compound & space group & theory & remark & result \\
\hline
SrCa3Sn4O12 & Pm & r2SCAN & signs depend on the cell's orientation & linear electrooptic coefficient r11 (ionic term) -0.14 pm/V; linear electrooptic coefficient r62 (ionic term) 0.19 pm/V; linear electrooptic coefficient r51 (ionic term) 0.12 pm/V; linear electrooptic coefficient r42 (ionic term) 0.06 pm/V; linear electrooptic coefficient r31 (ionic term) 0.09 pm/V; linear electrooptic coefficient r53 (ionic term) 0.06 pm/V \\
Y4AgBiS8 & R3m & r²SCAN and r²SCAN+rVV10 & signs depend on the cell's orientation & linear electrooptic coefficient r33 (ionic term) 4.09 pm/V; linear electrooptic coefficient r13 (ionic term) 0.59 pm/V; linear electrooptic coefficient r51 (ionic term) 0.26 pm/V; linear electrooptic coefficient r22 (ionic term) 1.29 pm/V \\
AsTeSe2 & P1 & r²SCAN and r²SCAN+rVV10 & signs depend on the cell's orientation & linear electrooptic coefficient r11 (ionic term) -2.46 pm/V; linear electrooptic coefficient r12 (ionic term) -3.80 pm/V; linear electrooptic coefficient r62 (ionic term) -0.40 pm/V; linear electrooptic coefficient r53 (ionic term) -3.31 pm/V; linear electrooptic coefficient r21 (ionic term) -0.12 pm/V; linear electrooptic coefficient r52 (ionic term) -1.60 pm/V \\
strontium zinc oxide & Pna21 & r2SCAN & signs depend on the cell's orientation & linear electrooptic coefficient r33 (ionic term) -2.06 pm/V; linear electrooptic coefficient r13 (ionic term) 0.81 pm/V; linear electrooptic coefficient r51 (ionic term) 0.47 pm/V; linear electrooptic coefficient r23 (ionic term) 0.41 pm/V; linear electrooptic coefficient r42 (ionic term) 0.38 pm/V \\
Li2CdSiO4 & Pmn21 & r2SCAN & signs depend on the cell's orientation & linear electrooptic coefficient r33 (ionic term) 1.12 pm/V; linear electrooptic coefficient r23 (ionic term) -0.66 pm/V; linear electrooptic coefficient r13 (ionic term) -0.76 pm/V; linear electrooptic coefficient r42 (ionic term) -0.39 pm/V; linear electrooptic coefficient r51 (ionic term) -0.26 pm/V \\
ZnIn2SnO6 & R3 & r2SCAN & signs depend on the cell's orientation & linear electrooptic coefficient r13 (ionic term) -1.83 pm/V; linear electrooptic coefficient r33 (ionic term) -2.00 pm/V; linear electrooptic coefficient r11 (ionic term) -0.21 pm/V; linear electrooptic coefficient r51 (ionic term) -0.21 pm/V; linear electrooptic coefficient r22 (ionic term) -0.08 pm/V; linear electrooptic coefficient r41 (ionic term) 0.14 pm/V \\
LaIn(AsO4)2 & I-4 & r2SCAN & signs depend on the cell's orientation & linear electrooptic coefficient r63 (ionic term) 1.55 pm/V; linear electrooptic coefficient r13 (ionic term) 0.61 pm/V; linear electrooptic coefficient r41 (ionic term) 0.44 pm/V; linear electrooptic coefficient r51 (ionic term) 0.09 pm/V \\
Lu2MoO6 & I-42m & r2SCAN & signs depend on the cell's orientation & linear electrooptic coefficient r63 (ionic term) 1.07 pm/V; linear electrooptic coefficient r41 (ionic term) 0.34 pm/V \\